Simulation summary

In3Se4 [C2/m, monoclinic]
functional: r²SCAN+rVV10
cell volume V (Z = 2): 361.6 Å³